Computed values

We ran r²SCAN on rhombohedral In5Al2AsSb6 (space group No. 160) and found that its density is 5.227 g/cm³, its mean distance to the nearest neighbour is 2.723 Å, its lattice constant a is 4.514 Å, its lattice constant c is 77.41 Å and its mean distance from the Al site to its 4 nearest neighbours is 2.693 Å.
We ran r2SCAN+rVV10 on triclinic MgScSbO5 (space group No. 2) and found that its density is 4.89 g/cm³, its energy above competing phases is 19 meV/atom and its cohesive energy is 5.61 eV/atom.
When amorphous Si92Zr8 oxide is calculated with r2SCAN+rVV10 (remark: a learned potential made the glass), the density is 2.435 g/cm³, the Young's modulus is 65.605 GPa, the mean coordination of the cations is 4.070, the mean bond length is 1.655 Å and the formation energy is -3.012 eV/atom.
When orthorhombic Th4CS3 (space group No. 65) is calculated with r²SCAN, the density is 9.53 g/cm³, the energy above competing phases is 21 meV/atom, the cohesive energy is 6.72 eV/atom and the states at Fermi level is 0.60 per eV per atom.
We ran r²SCAN on triclinic Bi4Nb10WTcO36 (space group No. 2) and found that its density is 6.52 g/cm³ and its energy above competing phases is 20 meV/atom.
We ran r²SCAN on orthorhombic NiSn4 (space group No. 68) and found that its density is 7.780 g/cm³, its mean distance to the nearest neighbour is 2.709 Å, its lattice constant a is 6.274 Å, its lattice constant b is 11.56 Å, its lattice constant c is 6.280 Å and its mean distance from Ni to its 8 nearest neighbours is 2.714 Å.
We ran r2SCAN+U on NbVO5 (space group P4/n) and found that its density is 4.03 g/cm³ and its energy above competing phases is 7 meV/atom.
When ErIrGe (space group Pnma) is calculated with r²SCAN, the density is 13.15 g/cm³, the energy above competing phases is -39 meV/atom and the states at Fermi level is 0.30 per eV per atom.